BaGeO₃ (barium germanate) in P2₁2₁2₁, Ba 3d5/2 by HSE06 -> electron binding energy with the valence band edge Ev taken as zero 773.02 eV
TlCaCo2Cl8 in P-1, Tl 4f7/2 core level by r²SCAN+U -> electron binding energy with the valence band edge Ev taken as zero 116.99 eV
Zn₂SnSiAs₄ in I-4, As 3d, reference: arsenic, in space group 166 by r²SCAN -> electron binding energy with the valence band edge Ev taken as zero 40.49 eV, shift in binding energy -1.21 eV, initial-state component of the XPS chemical shift -1.48 eV, relaxation contribution to the binding energy shift 0.28 eV
Mg2GeO4 in Fd-3m, Ge 3d5/2 core level by HSE06 -> electron binding energy with the valence band edge Ev taken as zero 28.38 eV